First-principles data

compound  symmetry  system  method  remark  result
LiCaBrCl2  P21/m  -  r2SCAN+rVV10  -  mean Bader charge (Li) 0.90 e; mean Bader charge (Ca) 1.60 e; mean Bader charge (Br) -0.82 e; mean Bader charge (Cl) -0.84 e
tetragonal Ce2 O2 Sb1  I4/mmm  -  r²SCAN  -  permittivity at 633 nm (ε1) 5.0; permittivity at 633 nm (ε2) 7.3
tetragonal Ir2 La1 O2 P2 Y1  P4mm  Mössbauer hyperfine parameters of 193Ir  r²SCAN  -  isomer shift against Ir metal (Ir) -0.45 mm/s
tetragonal Cu1 Hf1 Ni1  I4mm  -  HSE  -  lowest optical phonon at the zone centre (negative if imaginary) 159.6 cm⁻¹
monoclinic C6 Mo1 Nb2 Ta1 Ti2  C2  -1% biaxial strain in the (001) plane  r2SCAN+rVV10+SOC  -  density of states within about 0.4 eV of the Fermi level 0.318 states/eV per atom; energy relative to the unstrained cell 4.332 meV/atom; mean in-plane stress, positive in tension -6.624 GPa
rhombohedral TlBiS<sub>2</sub> (thallium bismuth disulfide)  R-3m  sulfur-site nitrogen (NS), in the growth that favours it most  r2SCAN+rVV10 with HSE06 band edges  -  formation energy with Fermi level at valence band top (charge +1) 3.62 eV; formation energy with Fermi level at valence band top (charge 0) 3.17 eV; formation energy with Fermi level at valence band top (charge -1) 3.17 eV
cubic Br6 Tl2 W1  Fm-3m  -3% biaxial strain in the (111) plane, other dimensions held  LDA  -  density of states within about 0.2 eV of the Fermi level 0.981 states/eV per atom
monoclinic Be2 F5 Rb1  C2  p-type conduction  r2SCAN with spin–orbit coupling  The holes are so heavy that they may hop rather than move in bands, which the calculation assumes  Seebeck coefficient at 900 K (doping 1e+18 per cm³) 915 μV/K; Seebeck coefficient at 900 K (doping 1e+19 per cm³) 717 μV/K; Seebeck coefficient at 900 K (doping 1e+20 per cm³) 518 μV/K; Seebeck coefficient at 900 K (doping 1e+21 per cm³) 320 μV/K
Al in place of Ge at the interface of NiGe(101) on Ge(111)  -  1.79×10¹⁴ per cm²  HSE  an idealized interface; the same calculation in r2SCAN failed its lab check  electron barrier 0.51 eV; hole barrier 0.24 eV
monoclinic F5 Th1 Tl1  P2<sub>1</sub>/c  -  G0W0 with the Bethe-Salpeter equation (from r2SCAN)  -  calculated optical gap by G0W0 and the Bethe-Salpeter equation 6.44 eV; energy of the lowest direct exciton by G0W0 and the Bethe-Salpeter equation 6.46 eV; calculated binding energy of the exciton that the optical gap counts 1.29 eV
orthorhombic ordered Sn<sub>0.125</sub>Ge<sub>0.625</sub>Si<sub>0.25</sub>  Cmm2  -  r²SCAN  -  volume 23.5 Å³ per atom
monoclinic Ca1 O5 P1 Ti1  C2/c  -  r2SCAN+U  -  bulk modulus 114 GPa
cubic Au1 Mn1 Sb1  F-43m  -  r²SCAN  -  reflectance (450 nm) 51 %; reflectance (550 nm) 63 %; reflectance (633 nm) 58 %; reflectance (650 nm) 58 %
monoclinic Ba8 In2 Rh1  C2/m  -  r²SCAN  -  elastic constant (C11) 14.1 GPa; elastic constant (C12) 9.3 GPa; elastic constant (C13) 6.8 GPa; elastic constant (C22) 22.3 GPa; elastic constant (C23) 8.1 GPa; elastic constant (C33) 12.5 GPa
MgCoCrO4  Imma  -  r²SCAN  -  volume 9.9 Å³ per atom
orthorhombic Co1 La3 O6  Cmc2<sub>1</sub>  at 600 K  r2SCAN+U  -  cubic forces at classical thermal displacements percent of harmonic 26; four phonon percent of heat carrying phonons scattering 12; tunnelling percent of conductivity 33
rhombohedral Ca4 H1 I1 P2  R-3m  -  GGA-PBEsol  without LO-TO splitting  highest zone-center phonon frequency 675 cm⁻¹
hexagonal Ni9 P5 Sr1  P6<sub>3</sub>/mmc  -  r²SCAN  -  formation energy -0.70 eV per atom
Co2CuSn  Amm2  -  LDA  -  net magnetic moment 0.22 μB per atom
C6H6CaCl2N2O  Pc  electrons  r2SCAN with spin–orbit coupling  -  Seebeck coefficient at 300 K (doping 1e+18 per cm³) -625 μV/K; Seebeck coefficient at 300 K (doping 1e+19 per cm³) -427 μV/K; Seebeck coefficient at 300 K (doping 1e+20 per cm³) -231 μV/K
C4H12BrP  P63mc  -  HSE  -  calculated least direct gap 5.72 eV; calculated band gap with spin-orbit coupling 5.56 eV; calculated least direct gap with spin-orbit coupling 5.57 eV
rhombohedral As1 S1 Y1 Zn1  R-3m  on the lattice of YZnPS  HSE06+D3(BJ)  -  lowest optical phonon at the zone centre (negative if imaginary) 48.82 cm⁻¹
rhombohedral Al4 Pt1  R-3m  -  GGA-PBEsol  -  lowest optical phonon at the zone centre (negative if imaginary) 87.00 cm⁻¹; resistivity from phonons at 300 K (in the basal plane) 7.948 μΩ cm; resistivity from phonons at 300 K (along c) 8.197 μΩ cm; electron-phonon coupling constant λ 0.466; electrons' mean free path at 300 K 12.67 nm
hexagonal Ir5 Th1  P6/mmm  -  r²SCAN  -  nearest neighbours (Ir–Ir) 2.65 Å; nearest neighbours (Th–Ir) 3.06 Å